- tetragonal Ga₂Al₂Sn (I4/mmm): r2SCAN meta-GGA imaginary part of the dielectric constant due to interband transitions at 3 eV 14, imaginary part of the dielectric constant due to interband transitions at 5 eV 2.4